Calculated properties

With DFT-r2SCAN, we obtain for BaCaAu2Ga2 (P-3m1) a density of electronic states at εF of 0.73 per eV per atom.
Calculations on Zr₂PdPtAl₂ (P6̄m2, hexagonal) with DFT-r2SCAN yield a density of electronic states at εF of 0.57 per eV per atom.
Calculations on LaIr₂B₂ (Fddd, orthorhombic) with DFT-r2SCAN yield a density of electronic states at εF of 0.41 per eV per atom.
Calculations on Pt₅Cu₃ (Cmmm, orthorhombic) with DFT-r2SCAN yield a density of electronic states at εF of 0.76 per eV per atom.
With DFT-r2SCAN, we obtain for TiTaS3 (P21/m) a density of electronic states at εF of 0.40 per eV per atom.
Calculations on CaFe2Si2 (I4/mmm) with DFT-r2SCAN yield a density of electronic states at εF of 0.37 per eV per atom.
Calculations on Ca₂InSn (P4/mmm, tetragonal) with DFT-r2SCAN yield a density of electronic states at εF of 0.31 per eV per atom.
Calculations on Mg₈In₂Sb (C2/m, monoclinic) with DFT-r2SCAN yield a density of electronic states at εF of 0.40 per eV per atom.
With DFT-r2SCAN, we obtain for Gd₆Zn₂₃ (Fm3̄m, cubic) a density of electronic states at εF of 0.37 per eV per atom.
With DFT-r2SCAN, we obtain for Mg₂PdAg₅ (Pbam, orthorhombic) a density of electronic states at εF of 0.31 per eV per atom.
With DFT-r2SCAN, we obtain for Ta₄CrSi₃ (I4/mcm, tetragonal) a density of electronic states at εF of 0.45 per eV per atom.
With DFT-r2SCAN, we obtain for Pt₂HfGa (P6₃/mmc, hexagonal) a density of electronic states at εF of 0.41 per eV per atom.
With DFT-r2SCAN, we obtain for Ta₃Mn (Immm, orthorhombic) a density of electronic states at εF of 0.63 per eV per atom.
With DFT-r2SCAN, we obtain for Ti₄N₃ (R3̄m, rhombohedral) a density of electronic states at εF of 0.50 per eV per atom.
With DFT-r2SCAN, we obtain for Ba₂LaRhO₆ (Fm3̄m, cubic) a density of electronic states at εF of 0.38 per eV per atom.
Calculations on La2Pd2GeBi (P-6m2) with DFT-r2SCAN yield a density of electronic states at εF of 0.58 per eV per atom.
Calculations on Zr₂NiRh₅ (Pbam, orthorhombic) with DFT-r2SCAN yield a density of electronic states at εF of 0.80 per eV per atom.
With DFT-r2SCAN, we obtain for Pd₆PtBi (P4/mmm, tetragonal) a density of electronic states at εF of 0.94 per eV per atom.
With DFT-r2SCAN, we obtain for Ni2PdB (Cmcm) a density of electronic states at εF of 0.59 per eV per atom.
Calculations on ScNiZn₃ (Pm3̄m, cubic) with DFT-r2SCAN yield a density of electronic states at εF of 0.50 per eV per atom.
With DFT-r2SCAN, we obtain for La₅Sn₁₁ (Immm, orthorhombic) a density of electronic states at εF of 0.47 per eV per atom.
Calculations on HfPt₂Cu (Pmmn, orthorhombic) with DFT-r2SCAN yield a density of electronic states at εF of 0.37 per eV per atom.
Calculations on Cu9Au2Zn (P4/mmm) with DFT-r2SCAN yield a density of electronic states at εF of 0.28 per eV per atom.
Calculations on Sr₄Ca₄Mn₅Fe₃O₂₄ (P1, triclinic) with r²SCAN+U yield a density of electronic states at εF of 0.072 per eV per atom.
With r²SCAN+rVV10, we obtain for BaSr₂AsN (P4/mmm, tetragonal) a density of electronic states at εF of 0.010 per eV per atom.
With r²SCAN+rVV10, we obtain for La6NiRu2Cl3 (C2/m) a density of electronic states at εF of 0.36 per eV per atom.
With DFT-r2SCAN, we obtain for YHf2Pd9 (P4/mmm) a density of electronic states at εF of 0.12 per eV per atom.
Calculations on Zr₅Sb₃O (P6₃/mcm, hexagonal) with DFT-r2SCAN yield a density of electronic states at εF of 0.41 per eV per atom.
Calculations on HfRuPt₂ (P4/mmm, tetragonal) with DFT-r2SCAN yield a density of electronic states at εF of 0.59 per eV per atom.
Calculations on La₃Ni (Pnma, orthorhombic) with DFT-r2SCAN yield a density of electronic states at εF of 0.88 per eV per atom.
Calculations on Ni₂Ir (P3̄m1, trigonal) with DFT-r2SCAN yield a density of electronic states at εF of 1.07 per eV per atom.
Calculations on CaYRh (I4mm) with r²SCAN+rVV10 yield a density of electronic states at εF of 0.46 per eV per atom.